| crystal | space group | case | method | remark | computed band gap [eV] |
|---|---|---|---|---|---|
| Mg4ZnCdO6 | #5 | - | HSE06 | - | 3.53 |
| L12 FePt3 | Pm-3m | +1.6% biaxial strain in the (001) plane, other dimensions held | r2SCAN | not the ground state | 0.00 |